Ag2HgGeTe2Se2 (C2) by r2SCAN+rVV10 => isochoric heat capacity (50 K) 102.4 J/(mol K), isochoric heat capacity (100 K) 156.0 J/(mol K), isochoric heat capacity (200 K) 185.6 J/(mol K), isochoric heat capacity (298 K) 192.8 J/(mol K), isochoric heat capacity (600 K) 197.6 J/(mol K), isochoric heat capacity (1000 K) 199.2 J/(mol K)
Hf2IrPd (C2/m) by DFT-r2SCAN => energy above hull 0.0 meV/atom, cohesive energy 6.88 eV/atom, states at Fermi level 0.65 per eV per atom, unenhanced Sommerfeld coefficient 6.08 mJ/(mol K²), density 14.93 g/cm³, formation energy with spin-orbit coupling -0.890 eV/atom
Gd2Pd2Cd (P4/mbm) by DFT-r2SCAN => energy above hull 0.0 meV/atom, cohesive energy 4.23 eV/atom, states at Fermi level 0.63 per eV per atom, unenhanced Sommerfeld coefficient 7.40 mJ/(mol K²), density 9.49 g/cm³
KNbWO6 (Ima2) by self-consistent phonons (a learned potential corrected by r2SCAN+U, on DFT's structure as the potential relaxed it when warm) => anharmonicity σ, without zero-point motion, at 600 K by SCPH in a potential corrected to r2SCAN+U 0.41, static frequency of the softest mode that doubles the cell at 600 K by SCPH in a potential corrected to r2SCAN+U 21 cm⁻¹, static frequency of the lowest optical mode at Γ at 600 K by SCPH in a potential corrected to r2SCAN+U 22 cm⁻¹, static frequency of the lowest optical mode at Γ, if it's polar, at 600 K by SCPH in a potential corrected to r2SCAN+U 22 cm⁻¹, lowest static frequency in the superlattice at 600 K by SCPH in a potential corrected to r2SCAN+U 21 cm⁻¹, vibrational entropy at 600 K by SCPH in a potential corrected to r2SCAN+U 331.2 J/(mol K)
(110)-oriented Ti2VCN2 surface (I4/mmm), 8.3 Å thick film by PBEsol+DMFT => electronic heat capacity coefficient γ 9.504 mJ/(mol K²)
CaRhF6 (R-3) by DFT-r2SCAN => volume at 300 K 14.89 Å³/atom, density at 300 K 3.58 g/cm³, static bulk modulus 14 GPa, heat capacity at constant pressure at 300 K 168.8 J/(mol K)
Ni3Pt (Pmmn) by DFT-r2SCAN => energy above hull 39 meV/atom, cohesive energy 4.96 eV/atom, states at Fermi level 1.18 per eV per atom, unenhanced Sommerfeld coefficient 11.12 mJ/(mol K²), density 12.96 g/cm³, formation energy with spin-orbit coupling -0.048 eV/atom
Y8RuAl3 (P63mc) by DFT-r2SCAN => energy above hull 2 meV/atom, cohesive energy 4.52 eV/atom, states at Fermi level 0.80 per eV per atom, unenhanced Sommerfeld coefficient 22.7 mJ/(mol K²), density 4.68 g/cm³
Ni3Cu (I4/mmm) by DFT-r2SCAN => energy above hull 50 meV/atom, cohesive energy 4.41 eV/atom, states at Fermi level 0.85 per eV per atom, unenhanced Sommerfeld coefficient 7.96 mJ/(mol K²), density 9.29 g/cm³
Cu2CoSbO5 (P21/c) by PET-OMat, harmonic, on a structure that the potential relaxed and DFT didn't => ratio of the lowest phonon gap's upper edge to its lower (1 if there is no gap) by a learned potential 1.04, zero-point energy by a learned potential 60.5 meV per atom, vibrational entropy at 298 K by a learned potential 199.8 J/(mol K)
CaTiSb2 (R3m) by PBEsol+DMFT => electronic heat capacity coefficient γ 4.648 mJ/(mol K²)
Ca2Fe2Ge2N (C2/m) by DFT-r2SCAN => energy above hull 0.0 meV/atom, cohesive energy 4.31 eV/atom, states at Fermi level 0.37 per eV per atom, unenhanced Sommerfeld coefficient 6.09 mJ/(mol K²), density 4.91 g/cm³
MgZr2H6 (R-3m), element: H by r2SCAN, harmonic, at constant volume => harmonic heat capacity at 298 K by r2SCAN 93.6 J/(mol K)
AuScO2 (R-3m) by DFT-r2SCAN => vibrational entropy (50 K) 12.8 J/(mol K), vibrational entropy (100 K) 32.8 J/(mol K), vibrational entropy (200 K) 68.4 J/(mol K), vibrational entropy (298 K) 97.6 J/(mol K), vibrational entropy (600 K) 159.2 J/(mol K), vibrational entropy (1000 K) 208.0 J/(mol K)
LiCa4InAs4 (P21) by a learned potential, harmonic, at constant volume, without any electrons' part, on a structure that the potential relaxed and DFT didn't => harmonic heat capacity at 298 K by a learned potential 234 J/(mol K)
LaAuBi (C2/m) by r2SCAN+rVV10 => energy above hull 109 meV/atom, cohesive energy 4.40 eV/atom, states at Fermi level 0.33 per eV per atom, unenhanced Sommerfeld coefficient 2.34 mJ/(mol K²), density 10.93 g/cm³, formation energy with spin-orbit coupling -0.859 eV/atom